Crystal  Space group  Theory  Remark  Result
BiAg2NaCl6  R3, no. 146  DFT-LDA  -  volume of the conventional unit cell (hexagonal axes) 719.9 Å³; number of formula units Z 3
AgBiCo2F8  Cmmm  r2SCAN+U  -  unit-cell volume (24 atoms) 349.7 Å³
Ga2LiAsSe2  I-4m2, no. 119  r2SCAN+rVV10  -  unit cell volume 272.8 Å³; number of atoms in the cell 12; volume per atom 22.73 Å³
Al6PtCo  R3m, no. 160  SevenNet-0 (machine-learned potential)  -  unit-cell volume (hexagonal axes, 24 atoms) 370.6 Å³
Ba2HFCl2  P-4m2  HSE06 hybrid DFT  -  unit cell volume 140.4 Å³; number of formula units Z 1
HgTi2Br4  C2/m, no. 12  rev-vdW-DF2  -  unit cell volume (Z = 2) 390.9 Å³
CoZr2  I4/mcm, no. 140  DFT (PBEsol)  -  volume of the conventional unit cell 212.0 Å³; number of atoms in the cell 12
NbPbNO2  P4/mmm, no. 123  DFT (PBEsol)  -  unit cell volume (Z = 1) 66.03 Å³
AlIn2PSb2  P3m1, no. 156  DFT (PBE)  -  cell volume (6 atoms) 185.4 Å³
MgCdTeS  Pm  TM  -  unit cell volume 225.0 Å³; number of atoms in the cell 8
Ni12NdB6  Cmc21, no. 36  r2SCAN meta-GGA  -  cell volume V 763.8 Å³; number of formula units Z 4
Ge2O  P-3m1  SevenNet-l3i5 (machine-learned potential)  doubtful: it relaxed to a cell whose proportions differ from the given one's by over 8%  unit-cell volume (3 atoms) 43.06 Å³
TaNiGe  P4/nmm  optB88-vdW  -  conventional cell volume (6 atoms) 87.27 Å³
RuZrScLi  F-43m, no. 216  DFT (PBE)  -  conventional cell volume (16 atoms) 282.1 Å³
AlHfAu2  Fm-3m, no. 225  revPBE  -  volume of the unit cell 294.9 Å³; number of formula units Z 4
MnTe2 (manganese ditelluride)  Pa-3, no. 205  SevenNet-0 (machine-learned potential)  -  cell volume (Z = 4) 312.4 Å³
β-lithium aluminum hydride  -  DFT (PBEsol)  -  volume of the conventional unit cell (Z = 4) 202.9 Å³
ordered Ba2In0.5Ga2.5Si  Imm2, no. 44  GAM  -  unit cell volume 737.0 Å³; number of atoms in the cell 24
NbRhCoAg  Pmmm  DFT (PBEsol)  -  unit cell volume (Z = 1) 56.58 Å³
NbRh3In2  P4/mmm  r2SCAN meta-GGA  -  unit-cell volume (6 atoms) 97.28 Å³
InPdY4  F-43m, no. 216  r2SCAN meta-GGA  -  unit cell volume 2624 Å³; number of atoms in the cell 96; volume per atom 27.33 Å³
MoWNb2  C2/m, no. 12  HSE06 hybrid DFT  -  unit-cell volume 132.2 Å³; number of formula units Z 2; volume per atom 16.53 Å³
C7H10NO5P  P-1, no. 2  r2SCAN+D3(BJ)  -  unit-cell volume 426.4 Å³; number of atoms in the cell 48
InN (indium nitride)  F-43m, no. 216  BLYP  -  unit cell volume (Z = 4) 137.3 Å³
Nb6C2N  P312, no. 149  r2SCAN meta-GGA  -  volume of the conventional unit cell (9 atoms) 124.6 Å³
body-centered cubic niobium  -  DFT (PBEsol)  -  unit cell volume (2 atoms) 34.98 Å³
In2Zn2Sc3Lu  I4mm, no. 107  HSE12s  -  unit-cell volume (16 atoms) 342.3 Å³; volume per atom 21.39 Å³
BaGe4O9 (barium tetragermanate)  C2, no. 5  r2SCAN meta-GGA  -  unit cell volume (28 atoms) 365.1 Å³; volume per atom 13.04 Å³
Cu3Pd2La3  Cmcm, no. 63  r2SCAN meta-GGA  -  conventional cell volume 724.2 Å³; number of atoms in the cell 32; volume per atom 22.63 Å³
ZnBaAsH  P3m1, no. 156  r2SCAN meta-GGA  -  unit cell volume 82.52 Å³; number of formula units Z 1; volume per atom 20.63 Å³
YLiSTe  P3m1, no. 156  HISS  -  unit cell volume 105.9 Å³; number of atoms in the cell 4; volume per atom 26.48 Å³
β-lithium metatitanate  C2/c, no. 15  r2SCAN+rVV10  -  conventional cell volume (Z = 8) 417.1 Å³